## KTlBr4 (I41/a)
DFT-PBE results
volume of the conventional unit cell (24 atoms): 946.3 Å³

## periclase (MgO)
DFT-PBEsol results
unit cell volume (8 atoms): 74.86 Å³
volume per atom: 9.358 Å³

## RbKFe2O4 (C2221)
DFT-r2SCAN results
cell volume (32 atoms): 531.5 Å³

## orthorhombic MgCdSe$_2$ (Amm2, #38)
SOGGA results
volume of the unit cell: 444.5 Å³
number of formula units Z: 4

## cubic HfTiMoPt (F$\bar{4}$3m, #216)
DFT-r2SCAN results
volume of the unit cell: 265.6 Å³
number of atoms in the cell: 16

## orthorhombic Ag$_2$MnHCl$_6$ (Pnnm, #58)
r2SCAN+U results
cell volume V (20 atoms): 436.0 Å³

## orthorhombic InB$_2$N$_3$ (Amm2, #38)
rev-vdW-DF2 results
cell volume (24 atoms): 258.9 Å³

## rhombohedral Sr$_2$ScBiO$_6$ (R$\bar{3}$, #148)
SevenNet-0+D3(BJ) (machine-learned potential) results
volume of the unit cell (hexagonal axes): 422.1 Å³
number of formula units Z: 3
volume per atom: 14.07 Å³

## trigonal Sc$_3$AlO$_6$ (P$\bar{3}$m1, #164)
SevenNet-l3i5 (machine-learned potential) results
cell volume V: 119.6 Å³
number of formula units Z: 1

## monoclinic Co$_3$SiGe$_3$ (Cm, #8)
DFT-r2SCAN results
cell volume: 187.8 Å³
number of formula units Z: 2

## tetragonal Mn$_2$FeCo$_9$ (P4/mmm, #123)
DFT-PBE results
unit cell volume (Z = 1): 133.9 Å³
volume per atom: 11.16 Å³

## tetragonal PrMgSi$_2$ (I4$_1$/amd, #141)
DFT-r2SCAN results
conventional cell volume: 675.8 Å³
number of atoms in the cell: 32

## cubic RhTi$_3$ (Pm$\bar{3}$m, #221)
DFT-PBEsol results
unit cell volume: 61.73 Å³
number of formula units Z: 1

## tetragonal MgTiO$_3$ (P4mm, #99)
DFT (LDA) results
volume of the unit cell (5 atoms): 58.61 Å³

## C15 HoRh$_2$
MS2 results
unit cell volume: 409.2 Å³
number of atoms in the cell: 24

## orthorhombic RbAuSe (Cmcm, #63)
WC results
remark: doubtful: it relaxed to a cell whose proportions differ from the given one's by over 8%
unit cell volume (Z = 4): 371.3 Å³
volume per atom: 30.94 Å³

## rhombohedral MgSb$_2$Br$_2$ (R$\bar{3}$m, #166)
r2SCAN+rVV10 results
volume of the conventional unit cell (hexagonal axes, 15 atoms): 471.8 Å³

## triclinic LuO$_2$ (P$\bar{1}$, #2)
DFT-HSE06 results
cell volume: 114.8 Å³
number of atoms in the cell: 9

## rhombohedral PdPt$_2$Te$_4$ (R$\bar{3}$m, #166)
r2SCAN+rVV10 results
volume of the conventional unit cell (hexagonal axes): 493.1 Å³
number of atoms in the cell: 21
volume per atom: 23.48 Å³

## cubic CsCrCl$_3$ (Pm$\bar{3}$m, #221)
r2SCAN+U+rVV10 results
conventional cell volume: 126.1 Å³
number of formula units Z: 1
volume per atom: 25.21 Å³

## γ-Ge$_3$N$_4$ (Fd$\bar{3}$m, #227)
DFT-r2SCAN results
cell volume V (56 atoms): 557.8 Å³

## Cu2Al (I4/mmm)
vdW-DF3-opt2 results
unit-cell volume (6 atoms): 74.19 Å³

## monoclinic In$_3$AlN$_3$As (Cm, #8)
DFT-r2SCAN results
cell volume V: 265.9 Å³
number of atoms in the cell: 16

## tetragonal CaMnIrGe$_2$ (I$\bar{4}$m2, #119)
DFT (LDA) results
unit-cell volume (Z = 2): 166.9 Å³